Computed values

Rb2SrMgH6 (Fm-3m) by DFT (r2SCAN) => calculated electronic band gap 3.4 eV
KMgInCl6 (P-31c) by r2SCAN+rVV10 => Bader volume averaged over K sites 21.6 Å³, Bader volume averaged over Mg sites 5.5 Å³, Bader volume averaged over In sites 13.5 Å³, Bader volume averaged over Cl sites 33.4 Å³
MgMnVO4 (C222_1) by r2SCAN+U => formation energy relative to the convex hull 0.0 meV per atom, ρ 4.23 g/cc
Pd3AgCu2 (P-3m1), +1.2% shear strain between [11-20] and [0001] by PET-OMat-S (machine-learned potential) => frequency of the lowest Γ-point optical mode (negative values denote imaginary frequencies) 46.22 cm⁻¹
InNbO4 (C2/m), Ni on the Nb site by hybrid DFT (HSE06) => (-1/-2) CTL above the VBM 1.90 eV, (-1/-2) CTL below the CBM 3.15 eV, (-2/-3) CTL above the VBM 3.20 eV, (-2/-3) CTL below the CBM 1.85 eV
GaSc3Se3Te3 (Pm) by rVV10 => enthalpy of formation -1.1 eV per atom
La3NTeSe (P2_1/m) by r2SCAN+rVV10 => closest La–N contact distance 2.25 Å, closest La–Se contact distance 2.98 Å, closest La–Te contact distance 3.25 Å
LaDy3S6 (P2_1/m), at T = 300 K by DFT (r2SCAN) => lattice thermal conductivity κ_L 3.4 W/m-K, lattice thermal conductivity κ_l in the absence of isotopic disorder 3.4 W/m-K, κ_lat (grain size 100 nm) 2.2 W/m-K, lattice contribution to the thermal diffusivity 2.1 mm²/s, constant-volume volumetric heat capacity ρc_v 1.60 MJ/(m³ K), mode-heat-capacity-weighted average anharmonic linewidth as a percentage of frequency 1.7
Sc2Pd3Ag (P4mm), -2% biaxial strain in the (001) plane by DFT (r2SCAN) => volume 17 Å³ per atom
Y3GeOS (P2_1/m) by DFT (r2SCAN) => C46 2.3 GPa
Na2Ni2PtO6 (C2/m) by r2SCAN+U shifted to the HSE06 gap => refractive index at 589 nm at 7° to the c axis 2.17, real part of the refractive index for E ∥ b at 589 nm 2.85, refractive index n for 589 nm light polarised nearly normal to the b–c plane 3.23
La3Rh8Pd (R-3m) by DFT (r2SCAN) => ε_2 at 0.5 eV excluding the intraband (Drude) term 77, ε_2 at 0.75 eV excluding the intraband (Drude) term 46, ε_2 at 1 eV excluding the intraband (Drude) term 45, ε_2 at 1.25 eV excluding the intraband (Drude) term 44, ε_2 at 1.5 eV excluding the intraband (Drude) term 43, ε_2 at 2 eV excluding the intraband (Drude) term 28